Fe on Cd's site in HgCd3Te4 in P-43m was studied in r2SCAN+rVV10 with HSE06 band edges, where its zero phonon line (electron capture at charge +1) equals 0.83 eV, its relaxation energy (electron capture at charge +1) equals 0.14 eV, its mean phonon energy (electron capture at charge +1) equals 16 meV, its lower bound on the Huang Rhys factor (electron capture at charge +1) equals 8.8, its classical barrier to nonradiative capture (electron capture at charge +1) equals 0.82 eV and its emission peak if radiative (electron capture at charge +1) equals 0.69 eV. The Sb_Bi defect in BiF5 in I4/m, no. 87 was studied in r2SCAN+rVV10 with HSE06 band edges, where its zero phonon line (electron capture at charge +1) equals 2.72 eV, its relaxation energy (electron capture at charge +1) equals 1.73 eV, its mean phonon energy (electron capture at charge +1) equals 47 meV, its lower bound on the Huang Rhys factor (electron capture at charge +1) equals 36.6, its classical barrier to nonradiative capture (electron capture at charge +1) equals 0.14 eV and its emission peak if radiative (electron capture at charge +1) equals 0.99 eV. Within r2SCAN with HSE06 band edges, the V_F defect in Mg3BO3F3 in P63/m, no. 176 is found to have a zero phonon line (hole capture at charge 0) of 5.11 eV, a relaxation energy (hole capture at charge 0) of 1.79 eV, a mean phonon energy (hole capture at charge 0) of 61 meV, a lower bound on the Huang Rhys factor (hole capture at charge 0) of 29.1, a classical barrier to nonradiative capture (hole capture at charge 0) of 1.55 eV and an emission peak if radiative (hole capture at charge 0) of 3.33 eV. Within r2SCAN with HSE06 band edges, the V_Ge defect in SrGe2P2 in P42mc, no. 105 (atomic position 4e: 0.33, 0.5, 0.37) (remark: further charges may be stable) is found to have a zero phonon line (hole capture at charge -4) of 0.90 eV, a relaxation energy (hole capture at charge -4) of 0.23 eV, a mean phonon energy (hole capture at charge -4) of 23 meV, a lower bound on the Huang Rhys factor (hole capture at charge -4) of 10.2, a classical barrier to nonradiative capture (hole capture at charge -4) of 0.48 eV and an emission peak if radiative (hole capture at charge -4) of 0.67 eV. The Cl_O defect in LuSeO3F in P21/m, no. 11 (atomic position 2e: 0.08, 0.25, 0.47) was studied in r2SCAN with HSE06 band edges, where its zero phonon line (electron capture at charge +1) equals 3.18 eV, its relaxation energy (electron capture at charge +1) equals 1.73 eV, its mean phonon energy (electron capture at charge +1) equals 52 meV, its lower bound on the Huang Rhys factor (electron capture at charge +1) equals 33.4, its classical barrier to nonradiative capture (electron capture at charge +1) equals 0.30 eV and its emission peak if radiative (electron capture at charge +1) equals 1.45 eV. The Sn_Mg defect in SnMgAg2S4 in P-42m, no. 111 was studied in r2SCAN with HSE06 band edges (remark: further charges may be stable), where its zero phonon line (electron capture at charge +2) equals 0.82 eV, its relaxation energy (electron capture at charge +2) equals 0.47 eV, its mean phonon energy (electron capture at charge +2) equals 28 meV, its lower bound on the Huang Rhys factor (electron capture at charge +2) equals 16.9 and its classical barrier to nonradiative capture (electron capture at charge +2) equals 0.07 eV. The Cu_Be defect in Be2RbP3O10 in C2/c, no. 15 was studied in r2SCAN with HSE06 band edges, where its zero phonon line (hole capture at charge -1) equals 4.33 eV, its relaxation energy (hole capture at charge -1) equals 1.15 eV, its mean phonon energy (hole capture at charge -1) equals 83 meV, its classical barrier to nonradiative capture (hole capture at charge -1) equals 2.19 eV, its emission peak if radiative (hole capture at charge -1) equals 3.17 eV and its emission width at 300 K (hole capture at charge -1) equals 0.76 eV. Within r2SCAN+rVV10 with HSE06 band edges, the Se_Hg defect in ordered Mg0.25Hg0.75Se in P-43m, no. 215 is found to have a zero phonon line (electron capture at charge +1) of 0.41 eV, a relaxation energy (electron capture at charge +1) of 0.56 eV, a mean phonon energy (electron capture at charge +1) of 18 meV and a classical barrier to nonradiative capture (electron capture at charge +1) of 0.01 eV. The V_P defect in AlSr3P3 in Cmce, no. 64 (Wyckoff position 16g (0.16, 0.2, 0.62)) was studied in r2SCAN+rVV10 with HSE06 band edges (remark: further charges may be stable), where its zero phonon line (electron capture at charge +2) equals 1.07 eV, its relaxation energy (electron capture at charge +2) equals 0.41 eV, its mean phonon energy (electron capture at charge +2) equals 27 meV, its lower bound on the Huang Rhys factor (electron capture at charge +2) equals 14.9, its classical barrier to nonradiative capture (electron capture at charge +2) equals 0.27 eV and its emission peak if radiative (electron capture at charge +2) equals 0.66 eV. N on O's site in Hf3SnO8 in P2 (site 2e at 0.23 0.92 0.33) was studied in r2SCAN with HSE06 band edges, where its zero phonon line (electron capture at charge 0) equals 3.00 eV, its relaxation energy (electron capture at charge 0) equals 1.19 eV, its mean phonon energy (electron capture at charge 0) equals 51 meV, its lower bound on the Huang Rhys factor (electron capture at charge 0) equals 23.2 and its emission peak if radiative (electron capture at charge 0) equals 1.81 eV. The In_i defect in NbInO4 in C2/m, no. 12 was studied in r2SCAN with HSE06 band edges (remark: further charges may be stable), where its zero phonon line (electron capture at charge +2) equals 2.68 eV, its relaxation energy (electron capture at charge +2) equals 1.27 eV, its mean phonon energy (electron capture at charge +2) equals 43 meV, its lower bound on the Huang Rhys factor (electron capture at charge +2) equals 29.6, its classical barrier to nonradiative capture (electron capture at charge +2) equals 0.39 eV and its emission peak if radiative (electron capture at charge +2) equals 1.41 eV. The V_Sr defect in Al2SrS4 in Fddd, no. 70 (Wyckoff 8b, (x, y, z) = (0.12, 0.12, 0.62)) was studied in r2SCAN with HSE06 band edges (remark: further charges may be stable), where its zero phonon line (electron capture at charge -1) equals 3.43 eV, its relaxation energy (electron capture at charge -1) equals 0.60 eV, its mean phonon energy (electron capture at charge -1) equals 40 meV, its lower bound on the Huang Rhys factor (electron capture at charge -1) equals 15.0, its classical barrier to nonradiative capture (electron capture at charge -1) equals 3.34 eV and its emission peak if radiative (electron capture at charge -1) equals 2.83 eV. The V_Ca defect in CaTa2O21P6 in C2/m, no. 12 was studied in r2SCAN with HSE06 band edges (remark: further charges may be stable), where its zero phonon line (electron capture at charge -1) equals 2.09 eV, its relaxation energy (electron capture at charge -1) equals 1.37 eV, its mean phonon energy (electron capture at charge -1) equals 106 meV and its classical barrier to nonradiative capture (electron capture at charge -1) equals 0.09 eV. Within r2SCAN with HSE06 band edges, the N_Si defect in Ba2Si5N8 in Pmn21, no. 31 (Wyck. 2a, frac. coords. 0 0.95 0.69) (remark: further charges may be stable) is found to have a zero phonon line (electron capture at charge +1) of 3.07 eV and a classical barrier to nonradiative capture (electron capture at charge +1) of 0.01 eV. Within r2SCAN with HSE06 band edges, O vacancy in Ba4Ga2O7 in P21/c (site 4e at 0.01 0.66 0.18) (remark: further charges may be stable) is found to have a zero phonon line (hole capture at charge 0) of 2.79 eV, a relaxation energy (hole capture at charge 0) of 1.20 eV, a mean phonon energy (hole capture at charge 0) of 43 meV, a lower bound on the Huang Rhys factor (hole capture at charge 0) of 27.6, a classical barrier to nonradiative capture (hole capture at charge 0) of 0.53 eV and an emission peak if radiative (hole capture at charge 0) of 1.59 eV. Within r2SCAN+rVV10 with HSE06 band edges, the Zr_Pm defect in PmPr2Cs3S6 in C2/m, no. 12 (remark: further charges may be stable) is found to have a zero phonon line (hole capture at charge 0) of 2.64 eV, a relaxation energy (hole capture at charge 0) of 0.32 eV, a mean phonon energy (hole capture at charge 0) of 32 meV, a lower bound on the Huang Rhys factor (hole capture at charge 0) of 10.1, a classical barrier to nonradiative capture (hole capture at charge 0) of 4.18 eV and an emission peak if radiative (hole capture at charge 0) of 2.32 eV. La vacancy in tetragonal LaOF in P4/nmm was studied in r2SCAN with HSE06 band edges, where its zero phonon line (electron capture at charge -2) equals 4.42 eV, its relaxation energy (electron capture at charge -2) equals 1.39 eV, its mean phonon energy (electron capture at charge -2) equals 41 meV, its lower bound on the Huang Rhys factor (electron capture at charge -2) equals 34.1, its classical barrier to nonradiative capture (electron capture at charge -2) equals 1.66 eV and its emission peak if radiative (electron capture at charge -2) equals 3.03 eV. Within r2SCAN with HSE06 band edges, Al on Si's site in TiSi2O6 in C2/c (remark: further charges may be stable) is found to have a zero phonon line (electron capture at charge 0) of 3.62 eV, a relaxation energy (electron capture at charge 0) of 1.22 eV, a mean phonon energy (electron capture at charge 0) of 87 meV, a lower bound on the Huang Rhys factor (electron capture at charge 0) of 14.0, a classical barrier to nonradiative capture (electron capture at charge 0) of 1.18 eV and an emission peak if radiative (electron capture at charge 0) of 2.40 eV. Within r2SCAN+rVV10 with HSE06 band edges, Zr on Ge's site in alpha-GeTe in R3m (remark: further charges may be stable) is found to have a zero phonon line (hole capture at charge +1) of 0.53 eV, a relaxation energy (hole capture at charge +1) of 0.10 eV, a mean phonon energy (hole capture at charge +1) of 13 meV, a lower bound on the Huang Rhys factor (hole capture at charge +1) of 7.5, a classical barrier to nonradiative capture (hole capture at charge +1) of 0.48 eV and an emission peak if radiative (hole capture at charge +1) of 0.43 eV. Within r2SCAN+rVV10 with HSE06 band edges, the Li_Ca defect in Sn2CaF6 in P-1, no. 2 is found to have a zero phonon line (electron capture at charge 0) of 3.00 eV, a relaxation energy (electron capture at charge 0) of 1.26 eV, a mean phonon energy (electron capture at charge 0) of 47 meV, a lower bound on the Huang Rhys factor (electron capture at charge 0) of 26.7, a classical barrier to nonradiative capture (electron capture at charge 0) of 0.60 eV and an emission peak if radiative (electron capture at charge 0) of 1.74 eV. Li on Mg's site in MgSn2O5 in Cmcm was studied in r2SCAN with HSE06 band edges (remark: further charges may be stable), where its zero phonon line (electron capture at charge 0) equals 1.99 eV, its relaxation energy (electron capture at charge 0) equals 1.31 eV, its mean phonon energy (electron capture at charge 0) equals 58 meV, its lower bound on the Huang Rhys factor (electron capture at charge 0) equals 22.5 and its classical barrier to nonradiative capture (electron capture at charge 0) equals 0.09 eV. The Se_As defect in GeAs2O4 in P21/c, no. 14 (atomic position 4e: 0.38, 0.14, -0.0) was studied in r2SCAN with HSE06 band edges, where its zero phonon line (electron capture at charge +1) equals 2.01 eV and its classical barrier to nonradiative capture (electron capture at charge +1) equals 0.03 eV. The La_Ca defect in SnTiCa2Si2O10 in P-1, no. 2 was studied in r2SCAN with HSE06 band edges (remark: further charges may be stable), where its zero phonon line (hole capture at charge 0) equals 3.79 eV, its relaxation energy (hole capture at charge 0) equals 1.04 eV, its mean phonon energy (hole capture at charge 0) equals 81 meV, its lower bound on the Huang Rhys factor (hole capture at charge 0) equals 12.9, its classical barrier to nonradiative capture (hole capture at charge 0) equals 1.82 eV and its emission peak if radiative (hole capture at charge 0) equals 2.75 eV. Within r2SCAN+rVV10 with HSE06 band edges, the O_P defect in ordered InAs0.25P0.75 in Amm2, no. 38 (Wyck. 4d, x/a = 0, y/b = 0.25, z/c = 0.62) is found to have a zero phonon line (hole capture at charge 0) of 0.89 eV, a relaxation energy (hole capture at charge 0) of 0.13 eV, a mean phonon energy (hole capture at charge 0) of 24 meV, a lower bound on the Huang Rhys factor (hole capture at charge 0) of 5.4, a classical barrier to nonradiative capture (hole capture at charge 0) of 1.10 eV and an emission peak if radiative (hole capture at charge 0) of 0.76 eV. Interstitial O in Ca4Si2O7F2 in P21/c was studied in r2SCAN with HSE06 band edges, where its zero phonon line (hole capture at charge -1) equals 3.23 eV and its relaxation energy (hole capture at charge -1) equals 2.68 eV. The Li_Sr defect in CaSrTeSe in R3m, no. 160 was studied in r2SCAN+rVV10 with HSE06 band edges (remark: further charges may be stable), where its zero phonon line (electron capture at charge 0) equals 2.04 eV. Within r2SCAN with HSE06 band edges, the V_F defect in AgBaSeF in P4/nmm, no. 129 is found to have a zero phonon line (hole capture at charge 0) of 2.04 eV, a relaxation energy (hole capture at charge 0) of 0.49 eV, a mean phonon energy (hole capture at charge 0) of 20 meV, a lower bound on the Huang Rhys factor (hole capture at charge 0) of 24.4, a classical barrier to nonradiative capture (hole capture at charge 0) of 1.24 eV and an emission peak if radiative (hole capture at charge 0) of 1.56 eV. Within r2SCAN+rVV10 with HSE06 band edges, the O_N defect in C18H18Br2N2 in P21/c, no. 14 is found to have a zero phonon line (electron capture at charge +1) of 2.64 eV, a relaxation energy (electron capture at charge +1) of 0.30 eV, a mean phonon energy (electron capture at charge +1) of 125 meV, a classical barrier to nonradiative capture (electron capture at charge +1) of 4.57 eV, an emission peak if radiative (electron capture at charge +1) of 2.34 eV and an emission width at 300 K (electron capture at charge +1) of 0.46 eV. Within r2SCAN+rVV10 with HSE06 band edges, the H_i defect in VO5P in P4/n, no. 85 (remark: further charges may be stable) is found to have a zero phonon line (hole capture at charge 0) of 2.13 eV, a relaxation energy (hole capture at charge 0) of 0.71 eV, a mean phonon energy (hole capture at charge 0) of 107 meV, a lower bound on the Huang Rhys factor (hole capture at charge 0) of 6.6, a classical barrier to nonradiative capture (hole capture at charge 0) of 0.70 eV and an emission peak if radiative (hole capture at charge 0) of 1.41 eV. The Ni_Zn defect in GaZnLa3Se7 in P63, no. 173 was studied in r2SCAN+rVV10 with HSE06 band edges, where its zero phonon line (hole capture at charge -2) equals 1.48 eV, its relaxation energy (hole capture at charge -2) equals 0.32 eV, its mean phonon energy (hole capture at charge -2) equals 19 meV, its lower bound on the Huang Rhys factor (hole capture at charge -2) equals 16.6, its classical barrier to nonradiative capture (hole capture at charge -2) equals 1.07 eV and its emission peak if radiative (hole capture at charge -2) equals 1.16 eV. The V_Se defect in GaSe in C2/m, no. 12 (Wyckoff position 4i (0.34, 0, 0.94)) was studied in r2SCAN+rVV10 with HSE06 band edges (remark: further charges may be stable), where its zero phonon line (hole capture at charge -1) equals 1.50 eV, its relaxation energy (hole capture at charge -1) equals 0.41 eV, its mean phonon energy (hole capture at charge -1) equals 18 meV, its lower bound on the Huang Rhys factor (hole capture at charge -1) equals 23.1, its classical barrier to nonradiative capture (hole capture at charge -1) equals 0.73 eV and its emission peak if radiative (hole capture at charge -1) equals 1.09 eV. The Vac_V defect in α-V2Mg2O7 (atomic position 4e: 0.36, 0.74, 0.03) was studied in r2SCAN with HSE06 band edges (remark: further charges may be stable), where its zero phonon line (hole capture at charge -1) equals 3.14 eV, its relaxation energy (hole capture at charge -1) equals 1.32 eV, its mean phonon energy (hole capture at charge -1) equals 66 meV, its lower bound on the Huang Rhys factor (hole capture at charge -1) equals 19.9, its classical barrier to nonradiative capture (hole capture at charge -1) equals 0.63 eV and its emission peak if radiative (hole capture at charge -1) equals 1.82 eV.